Computed values

compound & space group & method & remark & site magnetic moment (max.) [μB] & magnetisation μ0M [T] & abs(P(EF)) [%] & energy of the lowest non-ferromagnetic order relative to the ferromagnetic state [meV per magnetic atom] \\
\hline
Co7Sc4Sb4 & #215 & r2SCAN meta-GGA & - & 1.34 & 0.31 & 6 & 23 \\
OsNb2Ti8 & #12 & r2SCAN meta-GGA & the magnetic order is undecided & 0.32 & 0.00 & 0.00 & -1 \\